Crystal  Space group  Case  Functional  Remark  Result
FeOCl-type titanium nitride bromide  -  vacant Ti site, at the chemical potentials of the host's decomposition phases  r2SCAN+rVV10 with HSE06 band edges  -  formation energy with Fermi level at valence band top (charge +3) 3.41 eV; formation energy with Fermi level at valence band top (charge +2) 3.43 eV; formation energy with Fermi level at valence band top (charge +1) 4.62 eV; formation energy with Fermi level at valence band top (charge 0) 5.78 eV; formation energy with Fermi level at valence band top (charge -1) 7.04 eV; formation energy with Fermi level at valence band top (charge -2) 8.25 eV
monoclinic LaBiO4  C2/c, no. 15  Fe-on-Bi substitution, at the chemical potentials of the host's decomposition phases  r2SCAN with HSE06 band edges  further charges may be stable  formation energy with Fermi level at valence band top (charge +1) 0.05 eV; formation energy with Fermi level at valence band top (charge 0) 1.48 eV; formation energy with Fermi level at valence band top (charge -1) 3.77 eV; formation energy with Fermi level at valence band top (charge -2) 6.19 eV
monoclinic Mg2Si2As3P  C2, no. 5  O-on-P substitution, at the allowed chemical potentials that minimize its formation energy  r2SCAN with HSE06 band edges  -  formation energy with Fermi level at valence band top (charge +1) 1.29 eV; formation energy with Fermi level at valence band top (charge 0) 2.23 eV; formation energy with Fermi level at valence band top (charge -1) 3.44 eV
inverse spinel dizinc stannate  Imma, no. 74  vacant Zn site, 4c site at fractional coordinates (0.25, 0.25, 0.25), growth optimized for forming this defect  r2SCAN with HSE06 band edges  further charges may be stable  formation energy with Fermi level at valence band top (charge +2) 4.26 eV; formation energy with Fermi level at valence band top (charge +1) 4.75 eV; formation energy with Fermi level at valence band top (charge 0) 4.05 eV; formation energy with Fermi level at valence band top (charge -1) 4.91 eV; formation energy with Fermi level at valence band top (charge -2) 6.12 eV